Calculated properties

At the PET-OMat-S (machine-learned potential) level, monoclinic Al₂As₅Ga₂In₃P₂ in #8 shows a cell volume V (28 atoms) of 705.3 Å³.
According to PET-MAD-S 1.6+D3(BJ) (machine-learned potential), rhombohedral MgO₂Zn in #160 has a cell volume V (hexagonal axes) of 140.2 Å³ and a number of formula units Z of 3.
According to r²SCANh, Ba2Sn3O8 in C2/m has a cell volume V of 418.1 Å³ and a number of formula units Z of 2.
According to r²SCAN+rVV10, cubic GaO₆Sc₃ in #206 has a cell volume V (80 atoms) of 906.4 Å³ and a volume per atom of 11.33 Å³.